DFT results

crystal, space group, case, functional, remark, result
cristobalite-type BPO4, I-4, C on O's site, r2SCAN with HSE06 band edges, -, ZPL position for hole capture by a center of charge -1 5.45 eV; relaxation energy for hole capture in charge state -1 1.26 eV; average vibrational quantum for hole capture by a center of charge -1 108 meV; lower-bound estimate of the Huang–Rhys parameter S for hole trapping in charge state -1 11.7; peak photon energy emitted if hole capture by the -1 charge state is radiative 4.19 eV
Zn4P6N12S, I-43m, interstitial H, r2SCAN with HSE06 band edges, -, ZPL position for hole capture by a center of charge -1 3.31 eV; relaxation energy for hole capture in charge state -1 1.82 eV; peak photon energy emitted if hole capture by the -1 charge state is radiative 1.49 eV; FWHM at room temperature of the luminescence from hole capture by a centre of charge -1 0.87 eV
zinc-blende indium monoantimonide, F-43m, antimony self-interstitial (Sb_i), r2SCAN+rVV10 with HSE06 band edges, -, ZPL position for hole capture by a center of charge 0 0.19 eV; relaxation energy for hole capture in charge state 0 0.06 eV
Ba2InNbO6, Fm-3m, Ti on Nb's site, r2SCAN with HSE06 band edges, further charges may be stable, "ZPL of the conduction-band-to-defect transition (initial charge state 0) 4.17 eV; lattice relaxation energy for electron capture by the 0 charge state 0.93 eV; average phonon energy for electron capture in charge state 0 52 meV; S (Huang–Rhys, lower bound) for e⁻ capture at q = 0 17.7; classical barrier for nonradiative electron capture in the 0 charge state 2.83 eV; emission peak energy for radiative electron capture in charge state 0 3.24 eV"
CaSc2TiO6, R3, lithium-for-calcium substitution (LiCa), r2SCAN with HSE06 band edges, -, "ZPL of the conduction-band-to-defect transition (initial charge state 0) 4.19 eV; lattice relaxation energy for electron capture by the 0 charge state 1.30 eV; average phonon energy for electron capture in charge state 0 57 meV; S (Huang–Rhys, lower bound) for e⁻ capture at q = 0 22.7; classical barrier for nonradiative electron capture in the 0 charge state 1.61 eV; emission peak energy for radiative electron capture in charge state 0 2.89 eV"
double perovskite Ba2CaTeO6, -, hydrogen interstitial defect (H_i), r2SCAN with HSE06 band edges, -, ZPL position for hole capture by a center of charge -1 3.63 eV; relaxation energy for hole capture in charge state -1 1.48 eV; average vibrational quantum for hole capture by a center of charge -1 55 meV; lower-bound estimate of the Huang–Rhys parameter S for hole trapping in charge state -1 26.7; classical activation energy for non-radiative capture of a hole by the defect with charge -1 0.78 eV; peak photon energy emitted if hole capture by the -1 charge state is radiative 2.15 eV
Li8Nb2O9, P-1, lithium self-interstitial (Li_i), r2SCAN with HSE06 band edges, further charges may be stable, ZPL position for hole capture by a center of charge 0 4.25 eV; relaxation energy for hole capture in charge state 0 0.92 eV; average vibrational quantum for hole capture by a center of charge 0 89 meV; lower-bound estimate of the Huang–Rhys parameter S for hole trapping in charge state 0 10.3; classical activation energy for non-radiative capture of a hole by the defect with charge 0 3.04 eV; peak photon energy emitted if hole capture by the 0 charge state is radiative 3.34 eV
CaZnO2, Pna2_1, "nitrogen-for-oxygen substitution (NO), Wyckoff site 4a, x = 0.1, y = 0.14, z = 0.45", r2SCAN with HSE06 band edges, -, ZPL position for hole capture by a center of charge -1 2.20 eV; relaxation energy for hole capture in charge state -1 0.80 eV; average vibrational quantum for hole capture by a center of charge -1 47 meV; lower-bound estimate of the Huang–Rhys parameter S for hole trapping in charge state -1 16.9; classical activation energy for non-radiative capture of a hole by the defect with charge -1 0.62 eV; peak photon energy emitted if hole capture by the -1 charge state is radiative 1.40 eV
CdBeS2, Pna2_1, cadmium vacancy (VCd), r2SCAN with HSE06 band edges, further charges may be stable, "ZPL of the conduction-band-to-defect transition (initial charge state -1) 2.22 eV; lattice relaxation energy for electron capture by the -1 charge state 0.43 eV; average phonon energy for electron capture in charge state -1 51 meV; S (Huang–Rhys, lower bound) for e⁻ capture at q = -1 8.4; classical barrier for nonradiative electron capture in the -1 charge state 1.87 eV; emission peak energy for radiative electron capture in charge state -1 1.79 eV"
HfSnS3, Pnma, niobium-for-hafnium substitution (NbHf), r2SCAN+rVV10 with HSE06 band edges, -, ZPL position for hole capture by a center of charge 0 0.84 eV; relaxation energy for hole capture in charge state 0 0.27 eV; average vibrational quantum for hole capture by a center of charge 0 30 meV; lower-bound estimate of the Huang–Rhys parameter S for hole trapping in charge state 0 9.0; classical activation energy for non-radiative capture of a hole by the defect with charge 0 0.29 eV; peak photon energy emitted if hole capture by the 0 charge state is radiative 0.56 eV
SrZr4(AsO4)6, R-3, Sr vacancy, r2SCAN with HSE06 band edges, -, "ZPL of the conduction-band-to-defect transition (initial charge state -1) 4.67 eV; lattice relaxation energy for electron capture by the -1 charge state 1.65 eV; average phonon energy for electron capture in charge state -1 63 meV; S (Huang–Rhys, lower bound) for e⁻ capture at q = -1 26.1; classical barrier for nonradiative electron capture in the -1 charge state 1.39 eV; emission peak energy for radiative electron capture in charge state -1 3.03 eV"
benitoite-type KMgP3O9, -, antisite magnesium on the potassium sublattice (MgK), r2SCAN with HSE06 band edges, -, ZPL position for hole capture by a center of charge 0 5.74 eV; relaxation energy for hole capture in charge state 0 1.70 eV; average vibrational quantum for hole capture by a center of charge 0 50 meV; classical activation energy for non-radiative capture of a hole by the defect with charge 0 2.39 eV; peak photon energy emitted if hole capture by the 0 charge state is radiative 4.03 eV; FWHM at room temperature of the luminescence from hole capture by a centre of charge 0 0.80 eV